compound, symmetry, system, theory, remark, result, observed
Ti12AlSi3C8, P63/mmc, -, DFT (r2SCAN), -, heat of formation -0.92 eV atom⁻¹, -
Li2PdO3, "C2/m, no. 12", -, DFT-PBEsol, -, atomic volume 9.0 Å³/atom, -
Zr3TaTc4C4, "Pma2, no. 28", (100) face, DFT-PBEsol, -, surface energy γ 2.00 J/m^2, -
HfPdCu, "I4mm, no. 107", (110)-plane biaxial strain: -0.5%, hybrid DFT (HSE06), -, calculated energy gap 0.00 eV, -
CsUZrTe5, "Pmma, no. 51", "(010) face, outermost layer a half layer of Cs, subsurface 2 Te", r2SCAN+rVV10, -, workfunction 3.37 eV, -
α-SnS, -, -, DFT (r2SCAN), -, temperature derivative of the valence band maximum energy at 300 K without thermal expansion 0.06 meV/K; zero-point shift ΔE_VBM without lattice expansion 23 meV; valence band edge shift at 300 K (fixed lattice) 35 meV, -
Sr5Rh3, "P63/mcm, no. 193", -, DFT (r2SCAN), -, PDOS(E_F) of strontium 4d orbitals per eV per atom of Sr 0.36; PDOS(E_F) of rhodium 4d orbitals per eV per atom of Rh 0.34, -
Sr3Ga2, C2/c, -, DFT (r2SCAN), -, heat of formation -0.39 eV atom⁻¹, -
MgRuB, Fddd, (111) surface, the study of adsorption in HSE06 (starting from r2SCAN's structures), on one of two sides that nearly tie, HSE06 adsorption energy of H -1.145 eV, -
Ca3Mg5S8, "R-3m, no. 166", -, DFT (r2SCAN), -, heat of formation -1.94 eV atom⁻¹, -
P3121 GeO2(10-11) on Fm-3m RbH(110), -, -, r2SCAN+rVV10 with HSE06 band edges, -, valence band step from RbH to GeO2 -2.52 eV; conduction band step from RbH to GeO2 -0.99 eV, -
CdSiP2, I-42d, at 1 GPa, DFT (r2SCAN), without LO-TO splitting, highest Γ-point phonon frequency 487 cm^-1, -
CaFeB14, "Imma, no. 74", -, DFT (r2SCAN), -, EFG V_zz (Ca) 3.37 ×10²¹ V/m²; η of the EFG at Ca 0.42; abs(C_Q) for Ca 3.32 MHz; highest pure quadrupole resonance frequency of calcium 0.699 MHz; EFG V_zz (Fe) 4.36 ×10²¹ V/m²; η of the EFG at Fe 0.60, -
Y2Pd3AgSn4, "P-4m2, no. 115", -, DFT (r2SCAN), -, absorption cross section per unit volume of a small sphere in water from 400 to 700 nm 21 μm²/μm³; absorption cross section per unit volume of a small sphere in water from 700 to 1350 nm 6.7 μm²/μm³, -
CuZrNS, R-3m, -, DFT (r2SCAN), -, mean on-site force constant Φ_ii of Cu 61 N/m; mean on-site force constant Φ_ii of Zr 260 N/m; mean on-site force constant Φ_ii of N 236 N/m; mean on-site force constant Φ_ii of S 125 N/m, -
Sr6Te5Se, "C2/m, no. 12", -, r2SCAN+rVV10, -, 46 component of the elastic stiffness tensor in Voigt notation 10.8 GPa, -
LiVO3, "R3c, no. 161", -, DFT (r2SCAN), -, clamped-ion dielectric permittivity ε(∞) 5.46; lowest optical phonon frequency at Γ 184 cm^-1; ω_max(Γ) with LO–TO splitting 930 cm^-1, -
C20H20CoN2O8, "P-1, no. 2", -, r2SCAN+rVV10, -, mean on-site force constant Φ_ii of N 629 N/m; mean on-site force constant Φ_ii of H 232 N/m; mean on-site force constant Φ_ii of Co 184 N/m; mean on-site force constant Φ_ii of C 803 N/m; mean on-site force constant Φ_ii of O 460 N/m, -
Ru3CuAl4, "P4/mmm, no. 123", -, DFT (r2SCAN), -, phonon-induced electrical resistivity parallel to the basal plane at 300 K 8.539 micro-ohm cm; phonon resistivity ρ_ph parallel to c at T = 300 K 16.52 micro-ohm cm; total EPC strength λ 0.203; electron mean free path (EMFP) at 300 K 14.76 nm, -
PbReO4Cl, "C2/m, no. 12", -, r2SCAN+rVV10, -, energy above the ground-state hull 54 meV per atom; energy of cohesion 5.05 eV atom⁻¹; D_calc 5.60 g/cm^3; formation energy E_f calculated with spin–orbit coupling (SOC) -1.593 eV atom⁻¹, -
hexagonal ZnS, -, T = 300 K, DFT (r2SCAN), -, "lattice thermal conductivity κ_L in the a direction 36 W/(m K); κ_L,b 36 W/(m K); lattice thermal conductivity κ_l in the c direction 38 W/(m K)", "ZnS (cubic, F-43m): thermal conductivity = 27 W/(m K) (single crystal, undoped); ZnS (wurtzite, P63mc): thermal conductivity = 27 W/(m K) (in the basal plane)"
K5AuP2, "R-3m, no. 166", -, MACE-MPA-0 (machine-learned potential), -, heat of formation -0.37 eV atom⁻¹, -
Y5CuAu4, P4/mmm, -, DFT (r2SCAN), -, distance between the nearest yttrium and copper atoms 3.04 Å; distance between the nearest yttrium and gold atoms 3.09 Å, -
Fe12Rh, R-3, (10-10) surface, DFT (r2SCAN), -, workfunction 4.33 eV, -